Computed values

| Crystal | Symmetry | System | Functional | Result |
|---|---|---|---|---|
| calcium cobalt silicide CaCo2Si2 | I4/mmm, no. 139 | - | PBEsol+DMFT at 600 K with a fixed double counting, paramagnetic | paramagnetic DMFT band gap 0.0 eV; m*/m_DFT from DMFT 1.20; γ_DMFT per f.u. 5.4 mJ/(mol K²); DMFT instantaneous local magnetic moment 1.349 μ_B; DMFT local moment m_loc on long timescales 0.09 μ_B |
| strontium chromium molybdenum oxide Sr3Cr2MoO9 | P-3m1, no. 164 | (10-11) face, outermost layer SrO, subsurface CrO2, SrO and MoO2, from the bulk band edges | r2SCAN+U | surface ionization potential (IP) 4.32 eV |
| TbH2Br | R-3m | holes | HSE | maximum PF/τ at 300 K 5.6 ×10¹⁰ W/(m K² s); maximum PF/τ at 600 K 11 ×10¹⁰ W/(m K² s); maximum PF/τ at 900 K 15 ×10¹⁰ W/(m K² s) |
| CdV2(P2O7)2 | P-1, no. 2 | - | r2SCAN+U | magnetic moment per atom 0.19 μ_B/atom |